Calculated properties

When HfMoN2 [P-6m2] is calculated with PBE, the cell volume V is 44.26 Å³ and the number of atoms in the cell is 4.
We ran r2SCAN on B4VY [Pbam] and found that its unit cell volume (Z = 4) is 240.0 Å³.